tetragonal ScVCu4Al2 in P4/mmm, #123
functional: r2SCAN
net moment: 0.00 μB/atom

K2NiSb2 in Cmcm
functional: r2SCAN
density: 4.04 g/cm³
energy above competing phases: 27 meV/atom
cohesive energy: 2.73 eV/atom

monoclinic ScPd2Au8 in C2/m, #12
functional: r2SCAN
field gradient Vzz (Sc): 0.46 ×10²¹ V/m²
field gradient's asymmetry (Sc): 0.79
quadrupole coupling size (Sc): 2.43 MHz
highest NQR line (Sc): 0.487 MHz
field gradient Vzz (Pd): 0.69 ×10²¹ V/m²
field gradient's asymmetry (Pd): 0.28

Nb3Si2(100)/Ba3W2O9(11-23) contact
functional: r²SCAN+rVV10 with HSE06 band edges
remark: this method failed a lab check: a barrier's change between two metals on one substrate
electron barrier: 0.534 eV
hole barrier: 4.39 eV

Mn2GeSe4 in I-42m, -0.8% uniaxial strain along [001]
functional: LDA
largest spin moment on one atom: 3.692 μB
magnetocrystalline anisotropy (positive for an easy axis): -0.126 meV/atom
magnetocrystalline anisotropy per volume (positive for an easy axis): -0.845 MJ/m³
orbital moment of the most magnetic element: 0.023 μB

orthorhombic UI2Cl in Cmcm, #63
functional: r²SCAN+rVV10
site moments (U): 2.69 μB

tetragonal BaIn6Al2 in P4/mmm, #123
functional: HSE06
volume: 26.8 Å³/atom

trigonal beryllium perrhenate in P-3m1, #164
functional: HSE06
remark: or more
hole mass in HSE06, in the heaviest direction: 50 mₑ